Calculated properties

When La5RuGe3 [P6_3/mcm, no. 193] is calculated with r²SCAN, the cell volume V is 515.0 Å³, the number of formula units Z is 2 and the volume per atom is 28.61 Å³.

When Mg2TlAlBr8 [Cmmm] is calculated with GGA-PBEsol, the cell volume V (24 atoms) is 693.5 Å³.

We ran rVV10 on ZrSnSSe3 [Cm, no. 8] and found that its cell volume V is 311.1 Å³ and its number of formula units Z is 2.

We ran GGA-PBEsol on AgCuNiSn [F-43m, no. 216] and found that its cell volume V (Z = 4) is 238.7 Å³.

We ran r²SCAN on CdO [Fm-3m] and found that its cell volume V is 105.5 Å³ and its number of atoms in the cell is 8.

When NaIn6Sb6 [R-3m, no. 166] is calculated with r²SCAN+rVV10, the cell volume V (hexagonal axes) is 2646 Å³, the number of atoms in the cell is 78 and the volume per atom is 33.92 Å³.

We ran PBE+U on inverse spinel MgFe2O4 [Imma, no. 74] and found that its cell volume V (28 atoms) is 303.2 Å³.

We ran r²SCAN on Ta2MnFe3 [P63/mmc] and found that its cell volume V (Z = 2) is 162.1 Å³ and its volume per atom is 13.51 Å³.

When Y4GaPS2 [P2/m, no. 10] is calculated with LDA, the cell volume V (Z = 1) is 169.1 Å³.

We ran GGA-PBEsol on BaLiCdGa2 [C2] and found that its cell volume V (10 atoms) is 236.3 Å³.

We ran GGA-PBEsol on rock-salt SnSb [Fm-3m, no. 225] and found that its cell volume V (Z = 4) is 225.7 Å³.

We ran PET-OMAD-S (machine-learned potential) on CsRb3K2As2 [P3m1] and found that its cell volume V is 322.4 Å³, its number of atoms in the cell is 8 and its volume per atom is 40.30 Å³.

When Ge4Si5C3 [P3m1, no. 156] is calculated with MACE-MPA-0 (machine-learned potential), the cell volume V (12 atoms) is 190.5 Å³.

We ran EAM (force field) on NiFe [Imma, no. 74] and found that its cell volume V is 166.6 Å³, its number of formula units Z is 8 and its volume per atom is 10.41 Å³.

When La2Ni2Se5 [Pnma, no. 62] is calculated with r²SCAN+rVV10, the cell volume V (36 atoms) is 787.3 Å³ and the volume per atom is 21.87 Å³.

When ZnAlSnSb3 [P3m1, no. 156] is calculated with r²SCAN+rVV10, the cell volume V (Z = 1) is 182.7 Å³.

We ran r²SCAN on Be5CO5 [Pmn2_1, no. 31] and found that its cell volume V (44 atoms) is 326.0 Å³.

When Cr14MoO24 [P-1] is calculated with r²SCAN+U, the cell volume V is 392.7 Å³ and the number of formula units Z is 1.

When CdAlSbS [R3m, no. 160] is calculated with GGA-PBEsol, the cell volume V (hexagonal axes) is 321.8 Å³ and the number of formula units Z is 3.

When Mg2PdSi2 [P4/mbm, no. 127] is calculated with mBEEF, the cell volume V (Z = 2) is 164.3 Å³ and the volume per atom is 16.43 Å³.

When GaAlNAs [P3m1, no. 156] is calculated with LAK, the cell volume V (4 atoms) is 66.49 Å³ and the volume per atom is 16.62 Å³.

We ran HSE on W3Ir5 [Amm2, no. 38] and found that its cell volume V is 231.8 Å³, its number of atoms in the cell is 16 and its volume per atom is 14.49 Å³.

We ran r²SCAN on Ba3Ta2N5F2 [I4/mmm, no. 139] and found that its cell volume V is 388.6 Å³, its number of atoms in the cell is 24 and its volume per atom is 16.19 Å³.

When PtS2 [R-3m, no. 166] is calculated with HSE06+D3, the cell volume V (hexagonal axes, 9 atoms) is 195.8 Å³.